First-principles data

When Pb2O3 [P21/c, No. 14] is calculated with hybrid DFT (HSE06), the calculated energy gap is 2.00 eV.
We ran hybrid DFT (HSE06) on ZrURb2O6 [Fm-3m, No. 225] and found that its calculated energy gap is 3.77 eV.
We ran hybrid DFT (HSE06) on AlBN2 [R3m, No. 160] (under 3 GPa) and found that its calculated energy gap is 4.56 eV.
We ran hybrid DFT (HSE06) on SnLiN [P63mc, No. 186] and found that its calculated energy gap is 1.41 eV.
When BiMoN3 [Ama2] is calculated with BEEF-vdW, the calculated energy gap is 0.78 eV.
When wüstite (FeO) is calculated with optB86b-vdW, the calculated energy gap is 0.00 eV.
When SnMgLa2C [P4/mmm, No. 123] is calculated with hybrid DFT (HSE06), the calculated energy gap is 0.00 eV.
We ran r2SCAN+U+rVV10 on InMnIBr4 [C2/m, No. 12] and found that its calculated energy gap is 2.57 eV.